{"formula": "Pd4Pt3Zn", "sg": "C2/m", "xc": "DFT-r2SCAN", "unit cell volume [Å³]": 237.8, "number of atoms in the cell": 16}
{"formula": "ZrSi", "sg": "Cmmm", "xc": "PET-OMat-S (machine-learned potential)", "volume of the conventional unit cell (Z = 2) [Å³]": 72.78}
{"formula": "SrLaZnSbO6", "sg": "F-43m", "xc": "DFT-PBEsol", "cell volume (40 atoms) [Å³]": 511.1, "volume per atom [Å³]": 12.78}
{"formula": "K3GdSb2O6", "sg": "P-3m1", "xc": "DFT-r2SCAN", "volume of the unit cell (12 atoms) [Å³]": 228.4}